{"formula": "EuOI", "sg": "P4/nmm, #129", "xc": "rVV10", "density of states N(E) averaged over approximately E_F ± 0.2 eV [states/eV per atom]": 1.943, "spin polarisation near the Fermi level [%]": 96.69, "largest atomic spin magnetic moment [Bohr magnetons]": 6.062}
{"formula": "CsTlVCl6", "sg": "C2, #5", "xc": "r2SCAN+U+rVV10", "V atomic magnetic moment μ(V) [Bohr magnetons]": 1.01}
{"formula": "Sb8Se5STe6", "sg": "Cm", "case": "+3% uniaxial strain along [100]", "xc": "HSE06+D3(BJ)", "calculated E_gap [eV]": 0.72}
{"formula": "Ba2DyCu4O8", "sg": "Cmmm, #65", "xc": "DFT-r2SCAN", "maximum sphere-projected spin moment m_s without 4f moments [Bohr magnetons]": 0.47}
{"formula": "B8P4Br6", "sg": "P-1, #2", "xc": "r2SCAN+rVV10", "calculated E_gap [eV]": 3.45}
{"formula": "AgBS2", "sg": "C2/c", "xc": "r2SCAN+rVV10", "modulus of rigidity [GPa]": 18.9, "modulus of elasticity [GPa]": 48.4, "transverse contraction ratio": 0.28, "ρ [g/cm3]": 4.12, "K [GPa]": 18.1, "A_U": 6.8}
{"formula": "U2O5", "sg": "C2/c, #15", "xc": "r2SCAN+U", "ΔH_f [eV/atom]": -3.48}
{"formula": "P63/mmc Mg(0001) on P42/mnm MgF2(101)", "xc": "r2SCAN+rVV10", "shortest distance across the interface [Å]": 2.08, "interfacial dipole energy [eV]": 0.892}